tetragonal Ni2AlSi3 [P-4m2, no. 115] / r2SCAN / total magnetic moment 0.00 μB/formula unit